Calculated properties

Within r2SCAN+U, Al₄V₂O₁₁ (P321, No. 150) is found to have a magnetic moment of 0.00 μB per formula unit.
Within HSE06, MnFeCo₄Ni₄ (Pmm2, No. 25) (remark: doubtful: it relaxed to a cell whose proportions differ from the given one's by over 8%; another spin order may be lower) is found to have a magnetic moment of 18.34 μB per formula unit.
TmI₃ (Cmcm, No. 63) was studied in r2SCAN+rVV10 (remark: 4f moments left out), where its magnetic moment equals 0.00 μB per formula unit.
Within r²SCAN, RbAs₃F₁₀ (Cm, No. 8) is found to have a magnetic moment of 0.00 μB per formula unit.
PbAuF₈ (P1, No. 1) was studied in r²SCAN, where its magnetic moment equals 0.00 μB per formula unit.
NiSbTe (P2₁3, No. 198) was studied in r2SCAN+rVV10, where its magnetic moment equals 0.00 μB per formula unit.
Within PBE, RuCo₈Ni (P3m1, No. 156) (remark: another spin order may be lower) is found to have a magnetic moment of 13.10 μB per formula unit.
Li₂Mg₄Hf₉N₁₄ (C2/m, No. 12) was studied in r2SCAN+rVV10, where its magnetic moment equals 0.00 μB per formula unit.
Within r2SCAN+rVV10, AgSbO3 (P-31c) is found to have a magnetic moment of 0.00 μB per formula unit.
Ag₂InGaTe₂Se₂ (Pc, No. 7) was studied in r²SCAN, where its magnetic moment equals 0.00 μB per formula unit.
UIr₂Ge₂ (P4/nmm, No. 129) was studied in LDA (remark: not the ground state), where its magnetic moment equals 1.09 μB per formula unit.
Within PBE, MnNi2Zn (Pmmm) (remark: another spin order may be lower) is found to have a magnetic moment of 4.33 μB per formula unit.
SrCrRhO₄ (Pnma, No. 62) was studied in r²SCAN, where its magnetic moment equals 0.00 μB per formula unit.
Within r²SCAN, MnFeAu8Zn6 (I4/mmm) (remark: another spin order may be lower) is found to have a magnetic moment of 7.50 μB per formula unit.
Within LDA+SOC, Ca₂IrAlO₆ (C2/m, No. 12) is found to have a magnetic moment of 0.00 μB per formula unit.
Within vdW-DF-cx, rock-salt SrO (Fm-3m) is found to have a magnetic moment of 0.00 μB per formula unit.